Pr3CeN4 [Cmmm] by r2SCAN meta-GGA → M_tot (excl. Pr 4f) 0.49 μB per formula unit, magnetization μ0M (Pr-4f moments not included) 0.041 T, P(EF) in % without the 4f magnetic moments on Pr 72